crystal  symmetry  case  method  result
NaLuAs2O7  C2, No. 5  -  r²SCAN  ΔEf -2.15 eV per atom
Gd3Al2  P42/mnm, No. 136  -  r²SCAN  first-neighbor distance r(Al–Al) 2.74 Å; first-neighbor distance r(Gd–Al) 3.12 Å
LaCu2InSn  P4/nmm, No. 129  119Sn Mössbauer spectrum  r²SCAN  chemical isomer shift of tin relative to SnO2 or CaSnO3 1.72 mm/s; quadrupolar splitting for Sn -0.33 mm/s; electric field gradient Vzz at Sn 3.99 ×10²¹ V/m²; η of the EFG at Sn 0.00
Rb2MnSc2Se6  C2/m, No. 12  -  r²SCAN+rVV10  formation energy relative to the convex hull 39 meV atom⁻¹; cohesive energy 4.21 eV per atom; density 4.31 g/cm^3
SrBi2InO6  R3, No. 146  -  r²SCAN  bulk modulus K 113 GPa
Sc3Zr2S8  C2/m, No. 12  -  r²SCAN  real relative permittivity (n² − k²) at 633 nm 9.8; imaginary dielectric function ε2(633 nm) 1.4
Ti6AuZn  Pm-3  -  r²SCAN  average partial charge on titanium by Bader partitioning 0.70 e; average partial charge on gold by Bader partitioning -2.53 e; average partial charge on zinc by Bader partitioning -1.67 e
LaNi3Al2  P6/mmm, No. 191  -  r²SCAN  unscreened Drude ħω_p 4.94 eV; lowest principal unscreened plasma frequency 3.41 eV; lowest volume plasmon energy Ep 14.51 eV; plasmonic quality factor −ε1/ε2 at 633 nm 0.32; solar absorptance αs (opaque) 40 %; daylight transmission at 10 nm thickness 40 %